crystal	space group	system	functional	average DOS within approximately ±0.4 eV of the Fermi level [states/eV per atom]	spin polarisation in the vicinity of the Fermi level [%]	total spin magnetic moment of the cell [μ_B]	highest spin magnetic moment among all atomic sites [μ_B]
Ni3Pt5	#123	Cu-for-Ni substitution (CuNi) (site 2 of 2), 8.33% Cu doping	DFT (r2SCAN)	0.906	-43.78	16.43	1.064